HSE06, with r²SCAN's spin-orbit correction predicts that RbNaSnTe5 in I4/mcm has a calculated photodiode band gap of 0.77 eV.

HSE06, with r²SCAN's spin-orbit correction predicts that ordered InAs0.6P0.4 in C2, no. 5 has a calculated photodiode band gap of 0.74 eV.

HSE06, with r²SCAN's spin-orbit correction gives TlGaAl2As4 in Pmn21 a calculated photodiode band gap of 1.17 eV.